Simulation summary

| Formula | Symmetry | Case | Method | Result |
|---|---|---|---|---|
| ilmenite-type CuVO3 | R-3, #148 | - | AMSET without the carriers' screening of phonons (r2SCAN's bands fitted to HSE06's, with spin-orbit coupling) | ratio of POP to total scattering rate for electrons in the pristine crystal at T = 300 K 85 %; thermoelectric power factor (PF) anisotropy ratio, best/worst axis, with electron doping optimised for the best axis (AMSET, T = 300 K) 4.5; AMSET-calculated best-axis power factor (PF) at 300 K, maximized over electron concentration 21.0 μW/(cm K²); electrical conductivity σ calculated with AMSET for 10¹⁹ cm⁻³ electron doping at 300 K 14 S/cm; μ_e (n = 10¹⁹ cm⁻³, 300 K, AMSET) 9 cm²/Vs |
| indium aluminum antimonide (InAlSb2) | I-42d, #122 | temperature: 300, carriers: electrons, doping: 19 | r²SCAN | ratio of POP to total scattering rate for electrons in the pristine crystal at T = 300 K 87 %; electron POP scattering rate at 300 K (undoped crystal) 5.3 per ps; deformation potential constant E_1 for electrons 6.0 eV; high-frequency dielectric constant used as input to AMSET 12.0 |